{"formula": "Ba3CaRh2O8", "sg": "P-3m1", "xc": "MACE-MPA-0 (machine-learned potential)", "remark": "without LO-TO splitting", "highest optical phonon frequency at Γ [1/cm]": 658}
{"formula": "LaTiBiO6", "sg": "P312", "xc": "MACE-MPA-0 (machine-learned potential)", "remark": "without LO-TO splitting", "highest optical phonon frequency at Γ [1/cm]": 610}
{"formula": "ZrIrBi", "sg": "F-43m", "xc": "DFT (LDA)", "remark": "without LO-TO splitting", "highest optical phonon frequency at Γ [1/cm]": 187}
{"formula": "Sn4PbSi3", "sg": "R3m", "xc": "PET-OMat-S (machine-learned potential)", "remark": "without LO-TO splitting", "highest optical phonon frequency at Γ [1/cm]": 420}
{"formula": "CoSnF6", "sg": "R-3", "xc": "DFT-r2SCAN", "remark": "without LO-TO splitting", "highest optical phonon frequency at Γ [1/cm]": 600}
{"formula": "SrSn2F6", "sg": "C2/c", "xc": "DFT-r2SCAN", "remark": "has imaginary modes; without LO-TO splitting", "highest optical phonon frequency at Γ [1/cm]": 468}
{"formula": "BaSrPb4Te6", "sg": "C2/m", "case": "-1.2% uniaxial strain along [010]", "xc": "DFT-r2SCAN", "remark": "without LO-TO splitting", "highest optical phonon frequency at Γ [1/cm]": 142}
{"formula": "PdCuIn2", "sg": "P4/mmm", "xc": "DFT-PBEsol", "remark": "without LO-TO splitting", "highest optical phonon frequency at Γ [1/cm]": 170}
{"formula": "Bi4Se3O4", "sg": "Amm2", "case": "(010) plane strained biaxially by -3.6%, remaining dimensions unchanged", "xc": "DFT-PBEsol", "remark": "without LO-TO splitting", "highest optical phonon frequency at Γ [1/cm]": 432}
{"formula": "GaPSiTe", "sg": "P3m1", "xc": "PBEsol+D3(BJ)", "remark": "doubtful: it relaxed to a cell whose proportions differ from the given one's by over 8%; without LO-TO splitting", "highest optical phonon frequency at Γ [1/cm]": 426}
{"formula": "Y2AuAg", "sg": "Amm2", "xc": "PET-OMat-S (machine-learned potential)", "remark": "without LO-TO splitting", "highest optical phonon frequency at Γ [1/cm]": 150}
{"formula": "In3P2As", "sg": "Immm", "xc": "GFN1-xTB (tight binding)", "remark": "without LO-TO splitting", "highest optical phonon frequency at Γ [1/cm]": 296}